Calculated properties

According to r²SCAN, Al2CuO4 (space group Cm) has a first-neighbor distance r(Al–O) of 1.79 angstrom and a first-neighbor distance r(Cu–O) of 1.92 angstrom.

At the r2SCAN+U level, Np2NaF9 (space group Pnma) shows a first-neighbor distance r(Np–F) of 2.25 angstrom and a first-neighbor distance r(Na–F) of 2.39 angstrom.

At the r2SCAN+rVV10 level, SrF (space group P4/nmm) shows a first-neighbor distance r(Sr–F) of 2.49 angstrom.

At the r²SCAN level, Zn8Ru (space group I4/mmm) shows a first-neighbor distance r(Ru–Zn) of 2.65 angstrom and a nearest-neighbour spacing d(Zn–Zn) of 2.65 angstrom.

At the r²SCAN level, CaPdGe2 (space group Cmcm) shows a first-neighbor distance r(Pd–Ge) of 2.46 angstrom and a first-neighbor distance r(Ca–Pd) of 3.20 angstrom.

According to r²SCAN, Au6Nb2Hf (space group R-3m) has a nearest-neighbour spacing d(Nb–Nb) of 2.51 angstrom, a nearest-neighbour spacing d(Au–Au) of 2.69 angstrom and a first-neighbor distance r(Hf–Nb) of 2.92 angstrom.

At the r²SCAN level, Pt2Rh6Co (space group C2/m) shows a nearest-neighbour spacing d(Rh–Rh) of 2.60 angstrom, a first-neighbor distance r(Co–Rh) of 2.62 angstrom and a nearest-neighbour spacing d(Pt–Pt) of 2.69 angstrom.

According to r²SCAN, NbP4O12 (space group C2/c) has a first-neighbor distance r(P–O) of 1.45 angstrom and a first-neighbor distance r(Nb–O) of 1.97 angstrom.

According to r²SCAN, SrAgIn3 (space group I4mm) has a first-neighbor distance r(Ag–In) of 2.71 angstrom and a first-neighbor distance r(Sr–Ag) of 3.54 angstrom.

At the r2SCAN+rVV10 level, AuCs6H4 (space group Cmcm) shows a first-neighbor distance r(Cs–H) of 3.02 angstrom and a first-neighbor distance r(Cs–Au) of 3.56 angstrom.

According to r²SCAN, PbLi2SiSe3S (space group Cm) has a first-neighbor distance r(Si–S) of 2.13 angstrom, a first-neighbor distance r(Si–Se) of 2.27 angstrom, a first-neighbor distance r(Li–S) of 2.46 angstrom and a first-neighbor distance r(Pb–S) of 2.93 angstrom.

According to r2SCAN+rVV10, BaIn3Bi (space group I4mm) has a nearest-neighbour spacing d(In–In) of 2.93 angstrom, a first-neighbor distance r(In–Bi) of 3.07 angstrom and a first-neighbor distance r(Ba–Bi) of 3.70 angstrom.

According to r2SCAN+rVV10, Y4PS (space group C2/m) has a first-neighbor distance r(Y–P) of 2.73 angstrom and a first-neighbor distance r(Y–S) of 2.75 angstrom.

At the r²SCAN level, La2InGa2 (space group C2/m) shows a nearest-neighbour spacing d(Ga–Ga) of 2.67 angstrom, a first-neighbor distance r(In–Ga) of 2.79 angstrom and a first-neighbor distance r(La–Ga) of 3.18 angstrom.

At the r²SCAN level, AlGaMg6 (space group Amm2) shows a nearest-neighbour spacing d(Mg–Mg) of 3.01 angstrom, a first-neighbor distance r(Mg–Ga) of 3.04 angstrom and a first-neighbor distance r(Mg–Al) of 3.05 angstrom.

At the r²SCAN level, AgPt4Ca5 (space group P4/mmm) shows a first-neighbor distance r(Ca–Pt) of 2.97 angstrom and a first-neighbor distance r(Ca–Ag) of 3.20 angstrom.

According to r2SCAN+U+rVV10, Ni3O5H4 (space group P-3m1) has a first-neighbor distance r(O–H) of 0.96 angstrom and a first-neighbor distance r(Ni–O) of 2.05 angstrom.

At the r²SCAN level, Ga2AuPdMg2Li2 (space group P-4m2) shows a first-neighbor distance r(Li–Ga) of 2.67 angstrom, a first-neighbor distance r(Pd–Ga) of 2.67 angstrom, a first-neighbor distance r(Li–Mg) of 2.70 angstrom and a first-neighbor distance r(Mg–Au) of 2.74 angstrom.

At the r²SCAN level, AlIn3Zn4La2 (space group P-4m2) shows a first-neighbor distance r(Zn–In) of 2.60 angstrom, a first-neighbor distance r(Zn–Al) of 2.68 angstrom and a first-neighbor distance r(La–Zn) of 3.39 angstrom.

At the r²SCAN level, Ag7S2BrCl2 (space group Imm2) shows a first-neighbor distance r(Ag–S) of 2.47 angstrom, a first-neighbor distance r(Ag–Cl) of 2.61 angstrom and a first-neighbor distance r(Ag–Br) of 2.88 angstrom.

At the r²SCAN level, SnMgFr2 (space group Cmcm) shows a first-neighbor distance r(Mg–Sn) of 2.79 angstrom and a nearest-neighbour spacing d(Fr–Fr) of 4.18 angstrom.

According to r²SCAN, Al4ZnO7 (space group C2/c) has a first-neighbor distance r(Al–O) of 1.75 angstrom and a first-neighbor distance r(Zn–O) of 1.98 angstrom.

According to r2SCAN+rVV10, SnAg3Y3Se8 (space group R-3m) has a first-neighbor distance r(Sn–Se) of 2.74 angstrom, a first-neighbor distance r(Y–Se) of 2.83 angstrom and a first-neighbor distance r(Ag–Se) of 2.85 angstrom.

At the r2SCAN+U level, MnNa2P2O7 (space group P-1) shows a first-neighbor distance r(P–O) of 1.50 angstrom, a first-neighbor distance r(Mn–O) of 2.12 angstrom and a first-neighbor distance r(Na–O) of 2.28 angstrom.